Simulation summary

- HfZrN2 (P-6m2): PBE conventional cell volume 48.10 Å³, number of formula units Z 1
- AgSbS<sub>2</sub> (Pnma, no. 62): PBEsol volume of the unit cell (16 atoms) 362.6 Å³, volume per atom 22.66 Å³
- CSi<sub>2</sub> (P3m1, no. 156): PBEsol unit cell volume 152.8 Å³, number of formula units Z 4
- ScTiSnN (P-6m2, no. 187): SevenNet-0 (machine-learned potential) conventional cell volume (Z = 2) 127.8 Å³, volume per atom 15.97 Å³